Al3Fe2Pd (space group P4/mmm) by r²SCAN → average QTAIM atomic volume of Fe 18.1 Å^3, average QTAIM atomic volume of Pd 21.0 Å^3, average QTAIM atomic volume of Al 6.7 Å^3
Hf3InV8 (space group R3m) by r²SCAN → average QTAIM atomic volume of Hf 16.4 Å^3, average QTAIM atomic volume of V 15.8 Å^3, average QTAIM atomic volume of In 23.4 Å^3
YIrAl4 (space group Pmma) by r²SCAN → average QTAIM atomic volume of Y 16.5 Å^3, average QTAIM atomic volume of Ir 40.1 Å^3, average QTAIM atomic volume of Al 13.0 Å^3
Co5Mn (space group Cmmm) by r²SCAN → average QTAIM atomic volume of Mn 10.7 Å^3, average QTAIM atomic volume of Co 11.4 Å^3
Al2F12Pb3 (space group P2_1/c) by r²SCAN → average QTAIM atomic volume of Pb 20.8 Å^3, average QTAIM atomic volume of Al 3.0 Å^3, average QTAIM atomic volume of F 13.3 Å^3
HoLaPdTe3 (space group P2_1/m) by r2SCAN+rVV10 → average QTAIM atomic volume of La 23.2 Å^3, average QTAIM atomic volume of Ho 16.7 Å^3, average QTAIM atomic volume of Pd 20.8 Å^3, average QTAIM atomic volume of Te 37.4 Å^3
Br11Np2Rb (space group Ibam) by r2SCAN+U → average QTAIM atomic volume of Rb 31.7 Å^3, average QTAIM atomic volume of Np 18.7 Å^3, average QTAIM atomic volume of Br 40.6 Å^3
CsCrTiF6 (space group C2) by r2SCAN+U → average QTAIM atomic volume of Cs 39.3 Å^3, average QTAIM atomic volume of Cr 10.6 Å^3, average QTAIM atomic volume of Ti 8.1 Å^3, average QTAIM atomic volume of F 15.5 Å^3
As4Cr3Fe (space group P2/m) by r²SCAN → average QTAIM atomic volume of Cr 11.0 Å^3, average QTAIM atomic volume of Fe 11.4 Å^3, average QTAIM atomic volume of As 22.1 Å^3
Co2Ge7Y3 (space group Cmmm) by r²SCAN → average QTAIM atomic volume of Y 15.3 Å^3, average QTAIM atomic volume of Co 14.1 Å^3, average QTAIM atomic volume of Ge 20.5 Å^3
Mn2Pt3Rh3 (space group Pmmm) by r²SCAN → average QTAIM atomic volume of Mn 9.6 Å^3, average QTAIM atomic volume of Rh 14.8 Å^3, average QTAIM atomic volume of Pt 17.0 Å^3
K3Na2O6Tc (space group C2/m) by r²SCAN → average QTAIM atomic volume of K 17.8 Å^3, average QTAIM atomic volume of Na 8.2 Å^3, average QTAIM atomic volume of Tc 8.6 Å^3, average QTAIM atomic volume of O 15.3 Å^3